{"compound": "Sr3Ga4O9", "space_group": "R32, no. 155", "method": "DFT (r2SCAN)", "volume of the unit cell (hexagonal axes) [Å³]": 573.6, "number of formula units Z": 3}
{"compound": "Ti5VFe4", "space_group": "P4/mmm, no. 123", "method": "DFT (r2SCAN)", "unit cell volume (10 atoms) [Å³]": 132.9}
{"compound": "Li5Fe2Si2O9", "space_group": "P-1, no. 2", "method": "r2SCAN+U", "volume of the unit cell [Å³]": 145.1, "number of formula units Z": 1, "volume per atom [Å³]": 8.060}
{"compound": "Nb4B", "space_group": "P42/mnm, no. 136", "method": "DFT (r2SCAN)", "volume of the unit cell (Z = 4) [Å³]": 310.8}
{"compound": "potassium metasilicate (K2SiO3)", "space_group": "Cmc21, no. 36", "method": "MACE-MPA-0 (machine-learned potential)", "cell volume V [Å³]": 418.8, "number of formula units Z": 4}
{"compound": "Ca5ZnGa4", "space_group": "P4/mmm, no. 123", "method": "DFT (r2SCAN)", "unit cell volume [Å³]": 243.2, "number of formula units Z": 1}
{"compound": "rock-salt zinc selenide", "method": "PBE+D3(BJ)", "volume of the unit cell (8 atoms) [Å³]": 148.2, "volume per atom [Å³]": 18.52}
{"compound": "Ga2PN", "space_group": "P4/mmm, no. 123", "method": "HISS", "unit cell volume [Å³]": 51.80, "number of atoms in the cell": 4}
{"compound": "Ba6Bi3S2", "space_group": "I4/mmm, no. 139", "method": "hybrid DFT (HSE06)", "cell volume (22 atoms) [Å³]": 974.4, "volume per atom [Å³]": 44.29}
{"compound": "Sr2TiHfO6", "space_group": "Amm2, no. 38", "method": "MACE-MPA-0 (machine-learned potential)", "conventional cell volume [Å³]": 268.8, "number of formula units Z": 2, "volume per atom [Å³]": 13.44}
{"compound": "KCe2PaO6(O2)", "space_group": "P2/m, no. 10", "method": "DFT (r2SCAN)", "volume of the unit cell (12 atoms) [Å³]": 172.3}
{"compound": "PbSc2SnO6", "space_group": "R3", "method": "DFT (r2SCAN)", "conventional cell volume (hexagonal axes) [Å³]": 391.6, "number of formula units Z": 3, "volume per atom [Å³]": 13.05}
{"compound": "InGaAl6P4As4", "space_group": "Imm2", "method": "GFN1-xTB (tight binding)", "cell volume V [Å³]": 708.7, "number of atoms in the cell": 32}
{"compound": "TlCdBiCl6", "space_group": "P312, no. 149", "method": "DFT (r2SCAN)", "unit cell volume [Å³]": 290.9, "number of atoms in the cell": 9}
{"compound": "Dy2Co3Ga9", "space_group": "Cmcm, no. 63", "method": "DFT (PBE)", "conventional cell volume (56 atoms) [Å³]": 887.6}
{"compound": "SrCe(AsO4)2", "space_group": "I-4m2", "method": "DFT (r2SCAN)", "conventional cell volume (Z = 2) [Å³]": 341.8, "volume per atom [Å³]": 14.24}